First-principles data

* monoclinic AlSrSiN3 [P21]: r2SCAN C46 16.9 GPa